compound & symmetry & case & theory & work function [eV] \\
\hline
Sc2ZrSe3 & P-3m1 & (10-12) surface & r2SCAN+rVV10 & 3.26 \\
Ag$_{6}$Ca$_{2}$Zn(0001) slab & P$\bar{3}$m1 & film thickness 12.1 Å & r²SCAN & 4.03 \\
BLa$_{2}$Pt$_{4}$(100) slab & P2$_{1}$/m & - & r²SCAN & 3.65 \\
AuRh$_{4}$Ti$_{3}$(10$\bar{1}$0) slab & R$\bar{3}$m & film thickness 6.3 Å & GGA-PBEsol & 4.19 \\
Fe$_{5}$Si$_{3}$(104) slab & P4/mmm & - & r²SCAN & 4.80 \\
Ni$_{2}$Si$_{2}$Tb(105) slab & I4/mmm & spin-unpolarized & r²SCAN & 3.88 \\
LaNi$_{2}$Zn$_{5}$ & - & (010) film, approximately 7 Å thick, indexed in the ordered unit cell, with Hg on the outermost Zn sites & DFT-LDA & 4.29 \\
FeNi$_{4}$Pd(110) slab & C2/m & film thickness 12.8 Å & OFR2 & 4.63 \\
Sc2Hf3Ge4 & Pnma & (010) surface & r²SCAN & 4.81 \\
SrAgGa6 & P4/mmm & (001) surface, ending in half a plane of Sr over Ga & r²SCAN & 3.07 \\
InMg$_{2}$(11$\bar{2}$0) slab & P$\bar{6}$2m & outermost layer Mg, subsurface 2 Mg & r²SCAN & 3.67 \\
MgCo2B2 & I4/mmm & (001) surface, ending in Mg over B & r²SCAN & 3.62 \\
Ni3AgSn2Bi & Cm & (010) surface, 4.2 Å film & GGA-PBEsol & 4.47 \\
Y6C2PSe3 & C2/m & (20-1) surface, ending in half a plane of Se over 2 Y & r²SCAN & 4.81 \\
Sc5Ag4In & P4/mmm & (100) surface, ending in In (out of Ag4In) over 5 Sc & r²SCAN & 3.87 \\
Ge$_{3}$LuSc$_{2}$(103) slab & Cmcm & - & r²SCAN & 4.03 \\
Nb$_{3}$O$_{10}$Ru$_{2}$(100) slab & P4$_{2}$/mnm & - & r²SCAN & 5.76 \\
RuPtZnAl & F-43m & (110) surface, 8.5 Å film & HSE & 4.72 \\
SrMnCuGe2 & I-4m2 & (101) surface, ending in half a plane of Sr over Cu & r²SCAN & 2.82 \\
fluorite-type H$_{2}$Ho(110) slab & - & outermost layer half a plane of H2Ho, subsurface H2Ho & r²SCAN & 2.11 \\
Hf4CN3 & P-3m1 & (10-10) surface, 5.5 Å film & GGA-PBEsol & 3.61 \\
CoNi6Ga & P4/mmm & (114) surface & r²SCAN & 4.87 \\
Ge$_{2}$MnRuY(001) slab & I$\bar{4}$m2 & outermost layer half a plane of Y, subsurface Ge & r²SCAN & 2.93 \\
MgZn2-type TbTc$_{2}$(10$\bar{1}$1) slab & - & outermost layer half a plane of Tc, subsurface TbTc & r²SCAN & 2.97 \\
Ni$_{2}$SnZr$_{2}$(201) slab & P4/mbm & outermost layer Ni, subsurface Zr & r²SCAN & 3.92 \\
TiTaO4 & Cmmm & (100) surface, ending in O over TiTaO2 & r²SCAN & 4.36 \\
InRh$_{5}$Sc$_{4}$(110) slab & P4/mmm & film thickness 6.8 Å & GGA-PBEsol & 4.25 \\
Mg$_{2}$Pt(101) slab & I4/mcm & - & r²SCAN & 3.89 \\
Ni$_{9}$Ti$_{2}$Zr(0001) slab & R$\bar{3}$m & film thickness 6.2 Å & HSE12s & 4.82 \\
La$_{7}$Pd$_{3}$(10$\bar{1}$1) slab & P6$_{3}$mc & outermost layer Pd, subsurface 3 La and 2 La & r²SCAN & 2.88 \\
GdPd$_{3}$(110) slab & Pm$\bar{3}$m & - & r²SCAN & 3.96 \\
Sc4ZrNi5 & P4/mmm & (110) surface, 4.4 Å film & GGA-PBEsol & 3.33 \\